| formula | symmetry | system | method | remark | result |
|---|---|---|---|---|---|
| CoAu3 | Pm-3m | - | DFT-PBEsol | not the ground state | density of states within about 0.4 eV of the Fermi level 1.238 states/eV per atom; spin polarisation near the Fermi level -77.19 %; largest spin moment on one atom 1.843 μB |
| TaWS2Se2 | P-6m2 | P_S defect, 1/8 substitution | PBE+D3(BJ) | - | density of states within about 0.4 eV of the Fermi level 0.450 states/eV per atom |
| MoRu3Si4 | P-6m2 | - | DFT-PBE | - | density of states within about 0.4 eV of the Fermi level 0.524 states/eV per atom |
| Lu3TiN4 | Pm-3m | - | LAK | doubtful | density of states within about 0.4 eV of the Fermi level 0.182 states/eV per atom |